| Formula | Symmetry | Method | Enthalpy of formation [eV atom⁻¹] |
|---|---|---|---|
| Pb1 Pr2 Se4 | I-42d | HSE06 | -1.70 |
| C4H7AsO2S2 | Fdd2 | r2SCAN+rVV10 | -0.33 |